{"compound": "Sc3AlN", "space_group": "Pm-3m", "method": "r2SCAN", "magnetic moment [μB/formula unit]": 0.00}
{"compound": "Ge2HfO6", "space_group": "C2/c, no. 15", "method": "r2SCAN", "magnetic moment [μB per formula unit]": 0.00}
{"compound": "PtTi2V", "space_group": "Fm-3m, no. 225", "method": "r2SCAN", "remark": "another spin order may be lower", "magnetic moment per formula unit [μB]": 1.00}
{"compound": "BaF12Ir2", "space_group": "P-1, no. 2", "method": "r2SCAN+rVV10", "total magnetic moment [μB per formula unit]": 0.00}
{"compound": "Rb2NiVS4", "space_group": "Fddd", "method": "r2SCAN+rVV10", "total spin moment [μB per formula unit]": 0.00}
{"compound": "F5LaSr", "space_group": "I41md, no. 109", "method": "r2SCAN", "magnetic moment [μB/formula unit]": 0.00}
{"compound": "Br2GaNiS2", "space_group": "Pmm2, no. 25", "method": "HSE06", "remark": "doubtful", "magnetic moment per formula unit [μB]": 0.20}
{"compound": "F8LaTa", "space_group": "P-42m, no. 111", "method": "r2SCAN", "total spin moment [μB per formula unit]": 0.00}
{"compound": "Li3O4Rh", "space_group": "Cmmm, no. 65", "method": "revPBE0", "net magnetic moment [μB per formula unit]": 0.00}
{"compound": "aluminium arsenate (AlAsO4)", "space_group": "Pnma, no. 62", "method": "PBEsol", "net moment [μB per formula unit]": 0.00}
{"compound": "YHf2V", "space_group": "Pmm2", "method": "optB88-vdW", "remark": "another spin order may be lower", "magnetic moment [μB per formula unit]": 1.50}
{"compound": "C15 HfFe2", "space_group": "Fd-3m", "method": "r2SCAN", "magnetic moment [μB/formula unit]": 3.7}
{"compound": "Co2Fe2In", "space_group": "R-3m, no. 166", "method": "HSE06", "net magnetic moment [μB/formula unit]": 9.49}
{"compound": "Co3Ni2Pd", "space_group": "P-6m2, no. 187", "method": "r2SCAN", "remark": "another spin order may be lower", "magnetic moment per formula unit [μB]": 7.48}
{"compound": "KAgNi2F6", "space_group": "Pmc21", "method": "r2SCAN+U", "net magnetic moment per formula unit [μB]": 0.00}
{"compound": "As2BaCd2", "space_group": "I4/mmm, no. 139", "method": "HSEsol", "net magnetic moment [μB/formula unit]": 0.00}
{"compound": "CeNaSSe", "space_group": "R3m, no. 160", "method": "r2SCAN+rVV10", "magnetic moment [μB per formula unit]": 1.0}
{"compound": "La2Ti2O7", "space_group": "P21", "method": "PBEsol", "magnetic moment [μB per formula unit]": 0.00}
{"compound": "Ag2P3", "space_group": "C2/m, no. 12", "method": "r2SCAN", "net moment [μB per formula unit]": 0.00}
{"compound": "CuNi3Rh", "space_group": "P21/m, no. 11", "method": "r2SCAN", "total magnetic moment [μB/formula unit]": 3.02}
{"compound": "Al3Cu2FeHf2Zr", "space_group": "Amm2, no. 38", "method": "r2SCAN", "magnetic moment per formula unit [μB]": 0.00}
{"compound": "matlockite-type terbium oxychloride", "method": "HSE06", "remark": "other calculations of this phase find no net moment", "magnetic moment per formula unit [μB]": 6.0}
{"compound": "FSTi2", "space_group": "P63/mmc, no. 194", "method": "PBE", "net magnetic moment [μB/formula unit]": 0.00}
{"compound": "CsI5Tl4", "space_group": "I4/m, no. 87", "method": "r2SCAN+rVV10", "net moment [μB/formula unit]": 0.00}
{"compound": "Na2Mn2GeTe5", "space_group": "Pnma", "method": "r2SCAN", "total magnetic moment [μB/formula unit]": 0.00}
{"compound": "CaCoN3", "space_group": "C2/m, no. 12", "method": "r2SCAN", "total spin moment [μB/formula unit]": 0.00}
{"compound": "CaMnNi4", "space_group": "F-43m, no. 216", "method": "r2SCAN", "total magnetic moment [μB per formula unit]": 6.40}
{"compound": "C8Zr11", "space_group": "C2/m, no. 12", "method": "r2SCAN", "remark": "the magnetic order is undecided", "magnetic moment [μB/formula unit]": 1.09}
{"compound": "Mn3NaO12V4", "space_group": "Im-3, no. 204", "method": "r2SCAN+U", "magnetic moment per formula unit [μB]": 18.0}
{"compound": "RuAsTe", "space_group": "P21/c", "method": "r2SCAN", "magnetic moment per formula unit [μB]": 0.00}
{"compound": "copper(II) hexafluorotitanate (CuTiF6)", "space_group": "P-1, no. 2", "method": "HSE06", "remark": "the magnetic order is undecided", "magnetic moment [μB per formula unit]": 0.00}
{"compound": "KScW2O8", "space_group": "P-3m1", "method": "HSE06", "total magnetic moment per formula unit [μB]": 0.00}